Simulation summary

At the DFT-r2SCAN level, Ti5Si3 on Si(001), with segregated Pd shows an interfacial energy σ of 0.60 J m⁻².
According to DFT-PBEsol, tetragonal Al₂FeCu₂ (I4/mmm) has a formation enthalpy of -0.31 eV/atom.
At the DFT-r2SCAN level, triclinic YCuMo₂O₈ (P1) shows a G of 44.9 GPa, an E-modulus of 116 GPa, a Poisson ratio (ν) of 0.29, a density of 5.16 g/cc, a hydrostatic bulk modulus of 81.5 GPa and a universal elastic anisotropy (AU) of 1.8.
According to DFT-r2SCAN, rhombohedral CuHPO₄ (copper(II) hydrogen phosphate) (R3̄) has a mean onsite force constant of the copper atoms of 213 N/m, a mean onsite force constant of the hydrogen atoms of 240 N/m, a mean onsite force constant of the phosphorus atoms of 994 N/m and a mean onsite force constant of the oxygen atoms of 388 N/m.